DFT results

Calculations on n-type carriers in ThAgPO (P4/nmm, tetragonal) with r2SCAN + spin-orbit coupling (remark: The undoped crystal's own electrons and holes change the coefficient by 10 μV/K or more up to 10¹⁸ per cm³ at 300 K, up to 10¹⁹ at 600 K and up to 10¹⁹ at 900 K, and the second set's often at heavier doping and lower temperature too. Those values hang on the gap, and on giving electrons and holes the same relaxation time. r2SCAN usually makes a gap too narrow. HSE06 gives these bands a gap of 0.30 eV) yield a maximum S²σ/τ at 300 K of 2.4 ×10¹⁰ W/(m K² s), a maximum S²σ/τ at 600 K of 5.9 ×10¹⁰ W/(m K² s) and a maximum S²σ/τ at 900 K of 10 ×10¹⁰ W/(m K² s).

Calculations on p-type carriers in CdZnO2 (Pna2_1, orthorhombic) with r2SCAN + spin-orbit coupling (remark: The undoped crystal's own electrons and holes change the coefficient by 10 μV/K or more up to 10¹⁹ per cm³ at 600 K and up to 10²⁰ at 900 K, and the second set's often at heavier doping and lower temperature too. Those values, of which some even have their sign reversed, hang on the gap, and on giving electrons and holes the same relaxation time. r2SCAN usually makes a gap too narrow. HSE06 gives these bands a gap of 1.59 eV) yield a maximum S²σ/τ at 300 K of 12 ×10¹⁰ W/(m K² s), a maximum S²σ/τ at 600 K of 34 ×10¹⁰ W/(m K² s) and a maximum S²σ/τ at 900 K of 51 ×10¹⁰ W/(m K² s).

Calculations on n-type carriers in BaSn2 (P-3m1, trigonal) with HSE06 + spin-orbit coupling yield a largest ratio of power factor to scattering time at 300 K with a thermopower of at least 100 μV/K in magnitude of 13 ×10¹⁰ W/(m K² s).

With HSE06 + spin-orbit coupling, we obtain for holes in CdSe (Fm-3m) a maximum S²σ/τ at 300 K of 100 ×10¹⁰ W/(m K² s), a maximum S²σ/τ at 600 K of 190 ×10¹⁰ W/(m K² s) and a maximum S²σ/τ at 900 K of 250 ×10¹⁰ W/(m K² s).

With r2SCAN + spin-orbit coupling, we obtain for holes in La3CuGeS7 (P63) a maximum S²σ/τ at 300 K of 6.1 ×10¹⁰ W/(m K² s), a maximum S²σ/τ at 600 K of 7.4 ×10¹⁰ W/(m K² s) and a maximum S²σ/τ at 900 K of 8.1 ×10¹⁰ W/(m K² s).

With r2SCAN + spin-orbit coupling, we obtain for n-type carriers in Ga2SbP (P-4m2, tetragonal) (remark: The undoped crystal's own electrons and holes change the coefficient by 10 μV/K or more up to 10¹⁸ per cm³ at 600 K and up to 10¹⁹ at 900 K, and the second set's often at heavier doping and lower temperature too. Those values hang on the gap, and on giving electrons and holes the same relaxation time. r2SCAN usually makes a gap too narrow. HSE06 gives these bands a gap of 0.68 eV) a maximum S²σ/τ at 300 K of 6.3 ×10¹⁰ W/(m K² s), a maximum S²σ/τ at 600 K of 28 ×10¹⁰ W/(m K² s) and a maximum S²σ/τ at 900 K of 63 ×10¹⁰ W/(m K² s).

Calculations on p-type carriers in Y2HfO5 (Cmcm, orthorhombic) with HSE06 + spin-orbit coupling yield a maximum S²σ/τ at 300 K of 12 ×10¹⁰ W/(m K² s).

Calculations on p-type carriers in BaSr2As4 (Fdd2, orthorhombic) with r2SCAN + spin-orbit coupling (remark: The undoped crystal's own electrons and holes change the coefficient by 10 μV/K or more up to 10¹⁸ per cm³ at 600 K and up to 10¹⁹ at 900 K, and the second set's often at heavier doping and lower temperature too. Those values, of which some even have their sign reversed, hang on the gap, and on giving electrons and holes the same relaxation time. r2SCAN usually makes a gap too narrow. HSE06 gives these bands a gap of 1.11 eV) yield a maximum S²σ/τ at 300 K of 12 ×10¹⁰ W/(m K² s), a maximum S²σ/τ at 600 K of 19 ×10¹⁰ W/(m K² s) and a maximum S²σ/τ at 900 K of 22 ×10¹⁰ W/(m K² s).

Calculations on p-type carriers in LaY15O24 (C2, monoclinic) with HSE06 + spin-orbit coupling (remark: The holes are so heavy that they may hop rather than move in bands, which the calculation assumes) yield a maximum S²σ/τ at 300 K of 8.4 ×10¹⁰ W/(m K² s), a maximum S²σ/τ at 600 K of 11 ×10¹⁰ W/(m K² s) and a maximum S²σ/τ at 900 K of 12 ×10¹⁰ W/(m K² s).

Calculations on electrons in alpha-Sr3(PO4)2 (R-3m) with HSE06 + spin-orbit coupling yield a largest ratio of power factor to scattering time at 300 K with a thermopower of at least 100 μV/K in magnitude of 2.8 ×10¹⁰ W/(m K² s) and a largest ratio of power factor to scattering time at 600 K with a thermopower of at least 100 μV/K in magnitude of 20 ×10¹⁰ W/(m K² s).

Calculations on electrons in Ca2ZrTiSi2O10 (P-1) with r2SCAN + spin-orbit coupling (remark: The electrons are so heavy that they may hop rather than move in bands, which the calculation assumes) yield a maximum S²σ/τ at 300 K of 11 ×10¹⁰ W/(m K² s), a maximum S²σ/τ at 600 K of 10 ×10¹⁰ W/(m K² s) and a maximum S²σ/τ at 900 K of 9.3 ×10¹⁰ W/(m K² s).

With HSE06 + spin-orbit coupling, we obtain for n-type carriers in tetragonal LaOF (P4/nmm, tetragonal) a maximum S²σ/τ at 300 K of 35 ×10¹⁰ W/(m K² s), a maximum S²σ/τ at 600 K of 59 ×10¹⁰ W/(m K² s) and a maximum S²σ/τ at 900 K of 76 ×10¹⁰ W/(m K² s).

With HSE06 + spin-orbit coupling, we obtain for n-type carriers in SrB6 (Pm-3m, cubic) a maximum S²σ/τ at 300 K of 6.9 ×10¹⁰ W/(m K² s), a maximum S²σ/τ at 600 K of 19 ×10¹⁰ W/(m K² s) and a maximum S²σ/τ at 900 K of 34 ×10¹⁰ W/(m K² s).

With r2SCAN + spin-orbit coupling, we obtain for holes in Sc4Se5S (C2/m) (remark: The undoped crystal's own electrons and holes change the coefficient by 10 μV/K or more up to 10²⁰ per cm³ at 300 K, up to 10²⁰ at 600 K and up to 10²¹ at 900 K, and the second set's often at heavier doping and lower temperature too. Those values, of which some even have their sign reversed, hang on the overlap, and on giving electrons and holes the same relaxation time. r2SCAN can close a real gap. HSE06 gives these bands a gap of 0.40 eV) a maximum S²σ/τ at 300 K of 4.6 ×10¹⁰ W/(m K² s), a maximum S²σ/τ at 600 K of 12 ×10¹⁰ W/(m K² s) and a maximum S²σ/τ at 900 K of 17 ×10¹⁰ W/(m K² s).

With HSE06 + spin-orbit coupling, we obtain for n-type carriers in BaMg2Ge2 (I4/mmm, tetragonal) a maximum S²σ/τ at 300 K of 5.8 ×10¹⁰ W/(m K² s), a maximum S²σ/τ at 600 K of 27 ×10¹⁰ W/(m K² s) and a maximum S²σ/τ at 900 K of 50 ×10¹⁰ W/(m K² s).

With r2SCAN + spin-orbit coupling, we obtain for p-type carriers in dolomite (CaMg(CO3)2) (remark: The holes are so heavy that they may hop rather than move in bands, which the calculation assumes) a maximum S²σ/τ at 300 K of 31 ×10¹⁰ W/(m K² s), a maximum S²σ/τ at 600 K of 36 ×10¹⁰ W/(m K² s) and a maximum S²σ/τ at 900 K of 35 ×10¹⁰ W/(m K² s).

Calculations on electrons in CaAl2Se4 (Cccm) with r2SCAN + spin-orbit coupling yield a maximum S²σ/τ at 300 K of 19 ×10¹⁰ W/(m K² s), a maximum S²σ/τ at 600 K of 42 ×10¹⁰ W/(m K² s) and a maximum S²σ/τ at 900 K of 55 ×10¹⁰ W/(m K² s).

Calculations on n-type carriers in C6H15NO8 (P2_1, monoclinic) with r2SCAN + spin-orbit coupling (remark: The electrons are so heavy that they may hop rather than move in bands, which the calculation assumes) yield a maximum S²σ/τ at 300 K of 5.6 ×10¹⁰ W/(m K² s), a maximum S²σ/τ at 600 K of 5.1 ×10¹⁰ W/(m K² s) and a maximum S²σ/τ at 900 K of 3.9 ×10¹⁰ W/(m K² s).

Calculations on p-type carriers in double perovskite Ca2MgWO6 with r2SCAN + spin-orbit coupling (remark: The holes are so heavy that they may hop rather than move in bands, which the calculation assumes) yield a maximum S²σ/τ at 300 K of 8.5 ×10¹⁰ W/(m K² s), a maximum S²σ/τ at 600 K of 11 ×10¹⁰ W/(m K² s) and a maximum S²σ/τ at 900 K of 13 ×10¹⁰ W/(m K² s).

Calculations on n-type carriers in Ba3TiSn2O9 (P-3m1, trigonal) with HSE06 + spin-orbit coupling yield a largest ratio of power factor to scattering time at 300 K with a thermopower of at least 100 μV/K in magnitude of 2.4 ×10¹⁰ W/(m K² s) and a largest ratio of power factor to scattering time at 600 K with a thermopower of at least 100 μV/K in magnitude of 6.2 ×10¹⁰ W/(m K² s).

With hybrid DFT (HSE06), we obtain for n-type carriers in HoCuGe (P6_3/mmc, hexagonal) a maximum S²σ/τ at 300 K of 3.1 ×10¹⁰ W/(m K² s), a maximum S²σ/τ at 600 K of 13 ×10¹⁰ W/(m K² s) and a maximum S²σ/τ at 900 K of 26 ×10¹⁰ W/(m K² s).

With HSE06 + spin-orbit coupling, we obtain for n-type carriers in BaGeTeO6 (P-31c, trigonal) a maximum S²σ/τ at 300 K of 2.8 ×10¹⁰ W/(m K² s), a maximum S²σ/τ at 600 K of 8.1 ×10¹⁰ W/(m K² s) and a maximum S²σ/τ at 900 K of 14 ×10¹⁰ W/(m K² s).

With HSE06 + spin-orbit coupling, we obtain for p-type carriers in Ca2YNbO6 (P2_1/c, monoclinic) a maximum S²σ/τ at 300 K of 19 ×10¹⁰ W/(m K² s).

Calculations on n-type carriers in D024 TiNi3 with r2SCAN + spin-orbit coupling (remark: The undoped crystal's own electrons and holes change the coefficient by 10 μV/K or more up to 10²¹ per cm³ at 300 K, up to 10²¹ at 600 K and up to 10²¹ at 900 K, and the second set's often at heavier doping and lower temperature too. Those values, of which some even have their sign reversed, hang on the overlap, and on giving electrons and holes the same relaxation time) yield a maximum S²σ/τ at 600 K of 0.042 ×10¹⁰ W/(m K² s).

Calculations on p-type carriers in KPrPdO3 (C2/m, monoclinic) with r2SCAN + spin-orbit coupling (remark: The undoped crystal's own electrons and holes change the coefficient by 10 μV/K or more up to 10¹⁸ per cm³ at 600 K and up to 10²⁰ at 900 K, and the second set's often at heavier doping and lower temperature too. Those values, of which some even have their sign reversed, hang on the gap, and on giving electrons and holes the same relaxation time. r2SCAN usually makes a gap too narrow. In the DFT code and without spin-orbit coupling, HSE06 gives these bands a gap of 2.33 eV) yield a maximum S²σ/τ at 300 K of 26 ×10¹⁰ W/(m K² s), a maximum S²σ/τ at 600 K of 36 ×10¹⁰ W/(m K² s) and a maximum S²σ/τ at 900 K of 40 ×10¹⁰ W/(m K² s).

Calculations on holes in Tl4O3 (P21/m) with r2SCAN + spin-orbit coupling (remark: The undoped crystal's own electrons and holes change the coefficient by 10 μV/K or more up to 10¹⁸ per cm³ at 900 K, and the second set's often at heavier doping and lower temperature too. Those values hang on the gap, and on giving electrons and holes the same relaxation time. r2SCAN usually makes a gap too narrow. HSE06 gives these bands a gap of 1.19 eV) yield a maximum S²σ/τ at 300 K of 8.8 ×10¹⁰ W/(m K² s) and a maximum S²σ/τ at 600 K of 22 ×10¹⁰ W/(m K² s).

Calculations on electrons in Ag2ZnSnTeS3 (Cm) with HSE06 + spin-orbit coupling yield a maximum S²σ/τ at 300 K of 1.9 ×10¹⁰ W/(m K² s), a maximum S²σ/τ at 600 K of 7.8 ×10¹⁰ W/(m K² s) and a maximum S²σ/τ at 900 K of 17 ×10¹⁰ W/(m K² s).

With r2SCAN + spin-orbit coupling, we obtain for holes in La2YScS6 (P21/c) a maximum S²σ/τ at 300 K of 4.3 ×10¹⁰ W/(m K² s) and a maximum S²σ/τ at 600 K of 13 ×10¹⁰ W/(m K² s).

Calculations on p-type carriers in CsPb(CO3)F (P-6m2, hexagonal) with r2SCAN + spin-orbit coupling yield a maximum S²σ/τ at 300 K of 9.7 ×10¹⁰ W/(m K² s), a maximum S²σ/τ at 600 K of 25 ×10¹⁰ W/(m K² s) and a maximum S²σ/τ at 900 K of 37 ×10¹⁰ W/(m K² s).

With HSE06 + spin-orbit coupling, we obtain for n-type carriers in Mg2Nb2O7 (C2/m, monoclinic) a maximum S²σ/τ at 300 K of 6.4 ×10¹⁰ W/(m K² s), a maximum S²σ/τ at 600 K of 13 ×10¹⁰ W/(m K² s) and a maximum S²σ/τ at 900 K of 16 ×10¹⁰ W/(m K² s).

Calculations on p-type carriers in rhombohedral perovskite HgTiO3 (R-3c, rhombohedral) with HSE06 + spin-orbit coupling yield a maximum S²σ/τ at 300 K of 10 ×10¹⁰ W/(m K² s), a maximum S²σ/τ at 600 K of 29 ×10¹⁰ W/(m K² s) and a maximum S²σ/τ at 900 K of 43 ×10¹⁰ W/(m K² s).

Calculations on n-type carriers in LaAg2BiO2Se2 (P4mm, tetragonal) with r2SCAN + spin-orbit coupling (remark: The undoped crystal's own electrons and holes change the coefficient by 10 μV/K or more up to 10¹⁸ per cm³ at 600 K and up to 10¹⁹ at 900 K, and the second set's often at heavier doping and lower temperature too. Those values hang on the gap, and on giving electrons and holes the same relaxation time. r2SCAN usually makes a gap too narrow. HSE06 gives these bands a gap of 0.92 eV) yield a maximum S²σ/τ at 300 K of 2.3 ×10¹⁰ W/(m K² s), a maximum S²σ/τ at 600 K of 6.3 ×10¹⁰ W/(m K² s) and a maximum S²σ/τ at 900 K of 11 ×10¹⁰ W/(m K² s).